{"compound": "YIn3 on Ga2AsSb(001)", "method": "r2SCAN with HSE06 band edges", "remark": "this method failed its lab check", "electron barrier [eV]": 0.01, "hole barrier [eV]": 0.41}
{"compound": "monoclinic MoO2 (100)/hexagonal InGaO3 (0001) stack", "method": "r2SCAN+rVV10 with HSE06 band edges", "remark": "this method failed a lab check: a barrier's change between two metals on one substrate", "electron barrier [eV]": -0.42, "hole barrier [eV]": 3.72}
{"compound": "HfW2/Ge (001) contact", "method": "r2SCAN with HSE06 band edges", "remark": "this method failed its lab check", "electron barrier [eV]": 0.45, "hole barrier [eV]": 0.21}
{"compound": "Be on AlAs(001)", "method": "r2SCAN with HSE06 band edges", "remark": "this method failed a lab check: a barrier's change between two contacts on one III–V crystal; this method failed a lab check: a barrier's change between two nitrides or other such compounds on Si or Ge", "electron barrier [eV]": 0.70, "hole barrier [eV]": 1.29}
{"compound": "Hf2Pd/Si (001) contact", "method": "r2SCAN with HSE06 band edges", "remark": "this method failed its lab check", "electron barrier [eV]": 0.31, "hole barrier [eV]": 0.81}
{"compound": "ZrSiS contact to TiS3 monolayer", "method": "r2SCAN+rVV10 with HSE06 band edges", "remark": "this method failed a lab check: a barrier's change between two contacts, against spectra", "electron barrier [eV]": 0.324, "hole barrier [eV]": 0.791}
{"compound": "orthorhombic Pd3B (010)/orthorhombic TaVO5 (100) stack", "method": "r2SCAN+rVV10 with HSE06 band edges", "remark": "this method failed a lab check: a barrier's change between two metals on one substrate", "electron barrier [eV]": 0.01, "hole barrier [eV]": 3.48}
{"compound": "LaC2/InAlAs2 (110) contact", "method": "r2SCAN with HSE06 band edges", "remark": "this method failed its lab check", "electron barrier [eV]": 0.50, "hole barrier [eV]": 0.86}
{"compound": "P63/mmc Hf(10-10) on Pmn21 Cu2CdSiSe4(110)", "method": "r2SCAN+rVV10 with HSE06 band edges", "remark": "this method failed a lab check: a barrier's change between two metals on one substrate", "electron barrier [eV]": 0.602, "hole barrier [eV]": 0.972}
{"compound": "cubic TbHg (100)/cubic ZnSe (110) stack, fit 2", "method": "r2SCAN+rVV10 with HSE06 band edges", "remark": "this method failed a lab check: a barrier's change between two metals on one substrate; 4f levels left out", "electron barrier [eV]": 0.453, "hole barrier [eV]": 1.89}
{"compound": "amorphous Hf0.8P0.2O1.8N0.2 on monolayer MoS2", "method": "r2SCAN with hybrid band edges", "remark": "a learned potential made the glass; this method failed its lab check", "electron barrier [eV]": 2.247, "hole barrier [eV]": 1.617}
{"compound": "tetragonal TiGa3 (001)/α-CaF2 (110) stack", "method": "r2SCAN+rVV10 with HSE06 band edges", "remark": "this method failed a lab check: a barrier's change between two metals on one substrate", "electron barrier [eV]": 2.42, "hole barrier [eV]": 7.08}